Computed values

| crystal | symmetry | theory | result |
|---|---|---|---|
| Cs$_2$AgCeBr$_6$ | Fm$\bar{3}$m | r²SCAN+U | volume of the conventional unit cell 1508 Å³; number of formula units Z 4 |
| ZrPd6Au2 | C2/m | r2SCAN | volume of the conventional unit cell 288.0 Å³; number of atoms in the cell 18; volume per atom 16.00 Å³ |
| NaVSi2O6 | C2/c | vdW-DF-cx | volume of the conventional unit cell 427.2 Å³; number of atoms in the cell 40; volume per atom 10.68 Å³ |
| cubic CaZrO3 | Pm-3m | r²SCAN0 | volume of the conventional unit cell (Z = 1) 68.45 Å³ |
| TlIn$_4$S$_5$Br | P2$_1$/m | r2SCAN | volume of the conventional unit cell (Z = 2) 550.4 Å³; volume per atom 25.02 Å³ |
| W$_6$C$_5$ | C2/m | PBE | volume of the conventional unit cell 243.6 Å³; number of formula units Z 2 |
| KBSi$_2$O$_6$ | P2$_1$2$_1$2$_1$ | r²SCAN+D3(BJ)-ATM | volume of the conventional unit cell 483.5 Å³; number of atoms in the cell 40 |
| CsCl-type ZrPd | - | PBEsol | volume of the conventional unit cell 36.24 Å³; number of formula units Z 1; volume per atom 18.12 Å³ |
| ThTi$_2$N$_4$ | P2$_1$/m | r2SCAN | volume of the conventional unit cell 188.4 Å³; number of atoms in the cell 14 |
| GaAlN$_2$ | Cm | PBE | volume of the conventional unit cell 268.6 Å³; number of atoms in the cell 24; volume per atom 11.19 Å³ |
| AlBN$_2$ | Cm | PBE+D3(BJ) | volume of the conventional unit cell (16 atoms) 129.2 Å³; volume per atom 8.076 Å³ |
| Zn3MoN4 | Pmn21 | r2SCAN | volume of the conventional unit cell (16 atoms) 194.1 Å³ |
| HfZrIr3W | R3m | r2SCAN | volume of the conventional unit cell (hexagonal axes) 306.8 Å³; number of formula units Z 3 |
| Fe$_{12}$PdPt$_3$ | Im$\bar{3}$m | EAM (force field) | volume of the conventional unit cell 387.4 Å³; number of atoms in the cell 32; volume per atom 12.11 Å³ |
| lead-tin yellow type I (Pb$_2$SnO$_4$) | P4$_2$/mbc | r²SCAN+rVV10 | volume of the conventional unit cell (Z = 4) 482.2 Å³ |
| Ca$_3$MgCdAl | I4/mmm | HSE06 | volume of the conventional unit cell (24 atoms) 683.8 Å³; volume per atom 28.49 Å³ |
| RuOF | P3m1 | r²SCAN+rVV10 | volume of the conventional unit cell 35.02 Å³; number of atoms in the cell 3 |
| Zr$_4$CN$_3$ | C2/m | PBEsol | volume of the conventional unit cell 192.4 Å³; number of atoms in the cell 16 |
| A15 Mo$_3$Al | - | MACE-MPA-0 (machine-learned potential) | volume of the conventional unit cell 122.6 Å³; number of formula units Z 2 |
| C$_2$H$_4$N$_2$Se$_2$ | P2$_1$/c | rVV10 | volume of the conventional unit cell (Z = 2) 270.4 Å³ |
| MgY3Rh3Zn2 | Amm2 | PBEsol | volume of the conventional unit cell (18 atoms) 339.1 Å³ |
| Cs$_2$(S$_7$O$_{22}$)(SO$_3$) | P1 | r²SCAN+rVV10 | volume of the conventional unit cell 543.5 Å³; number of atoms in the cell 35 |
| LaAgZnGa2 | F222 | GAM | volume of the conventional unit cell (Z = 4) 428.0 Å³ |
| FePd2 | P-3m1 | r2SCAN | volume of the conventional unit cell (Z = 1) 42.60 Å³ |
| CaCdClF3 | R3m | r2SCAN | volume of the conventional unit cell (hexagonal axes, 18 atoms) 294.1 Å³; volume per atom 16.34 Å³ |
| MnCo | P-6m2 | r2SCAN | volume of the conventional unit cell (Z = 1) 20.20 Å³ |
| ThSc$_3$As$_4$ | Cmmm | r²SCAN+rVV10 | volume of the conventional unit cell 355.2 Å³; number of atoms in the cell 16 |
| Zr$_4$IrCu | I422 | r2SCAN | volume of the conventional unit cell (Z = 2) 233.5 Å³ |
| MoGe$_2$C$_3$ | P3m1 | HSE06 | volume of the conventional unit cell (6 atoms) 72.99 Å³; volume per atom 12.17 Å³ |
| In4Ga4P2Sb5As | Fmm2 | PBE | volume of the conventional unit cell 1904 Å³; number of atoms in the cell 64; volume per atom 29.74 Å³ |
| NaLaHf$_2$O$_6$ | P4/mmm | WC | volume of the conventional unit cell 135.9 Å³; number of formula units Z 1 |
| Ca$_3$Zn$_3$Bi$_2$SbH$_3$ | R3 | PBEsol | volume of the conventional unit cell (hexagonal axes) 706.9 Å³; number of formula units Z 3 |